First-principles data

r2SCAN+rVV10 predicts that C13H9NO4 (P-1, no. 2) has an electron density-of-states effective mass of 15 m₀, a CB effective density of states at room temperature of 1.5e+21 cm^-3, a spacing of the two lowest CBs of 0.00 eV, a m_h* of 3.8 m₀, a m*_DOS,h of 5.7 m₀ and a valence band effective density of states N_v at room temperature of 3.4e+20 cm^-3.
r²SCAN gives KCrSe2 (R3m) a calculated minimum direct band gap of 1.54 eV.